DFT results

Na1 O8 S2 Tm1 [P2₁/m] was studied in DFT-r2SCAN, where its a-axis hole mass mh,a equals 1.7 m_e and its hole effective mass perpendicular to the ab plane equals 32 m_e.
Within DFT-r2SCAN, Fe1 S1 Te1 [Pmn2₁] is found to have a hole eff. mass (c direction) of 0.62 m_e, an a-axis hole mass mh,a of 0.73 m_e and a hole effective mass along [010] of 1.4 m_e.
Within DFT-r2SCAN, Zn3O(SO4)2 [Cmcm] is found to have a hole eff. mass (c direction) of 1.7 m_e, an a-axis hole mass mh,a of 2.3 m_e and a hole effective mass along [010] of 6.0 m_e.
As1 Co1 O4 [Imma] was studied in r2SCAN+U, where its a-axis hole mass mh,a equals 2.2 m_e, its hole effective mass along [010] equals 8.9 m_e and its hole eff. mass (c direction) equals 12 m_e.
Within DFT-r2SCAN, Li2 N4 Np1 Pa1 [I4̄m2] is found to have an ab-plane hole mass of 3.0 m_e and a hole eff. mass (c direction) of 3.4 m_e.
Within DFT-r2SCAN, Ca1 Ce1 Li6 O6 [P3̄1c] is found to have an ab-plane hole mass of 7.0 m_e and a hole eff. mass (c direction) of 7.2 m_e.
Within DFT-r2SCAN, Ca1 Mg1 O7 Si2 Sr1 [P2₁] is found to have an a-axis hole mass mh,a of 1.7 m_e, a hole effective mass along [010] of 35 m_e and a hole effective mass perpendicular to the ab plane of 42 m_e.
Cd2 K3 O6 Pu1 [C2/m] was studied in DFT-r2SCAN, where its hole effective mass along [010] equals 5.2 m_e, its m*h (13° off [101̄]) equals 12 m_e and its m*h (8° off [101]) equals 25 m_e.